First-principles data

We ran r²SCAN on palladium tin sulfide (Pd6Sn2S) in No. 189 and found that its unit cell volume is 146.3 Å³ and its number of atoms in the cell is 9. When rubidium indium bromide (Rb2InBr5) in No. 123 is calculated with HSE, the unit cell volume is 322.9 Å³ and the number of atoms in the cell is 8. When PtOTe in No. 156 is calculated with DFT-LDA, the unit cell volume is 46.66 Å³ and the number of atoms in the cell is 3. We ran r2SCAN+D3(BJ) on ZrSe2Br2 in P-1 and found that its unit cell volume is 279.5 Å³ and its number of atoms in the cell is 10.